Computed values

formula & space group & method & heat capacity at constant pressure at 300 K by r2SCAN [J/(mol K)] \\
\hline
CoFe3 & P4/mmm & r2SCAN, quasi-harmonic to first order, at constant pressure, with the electrons' part, if any & 92.4 \\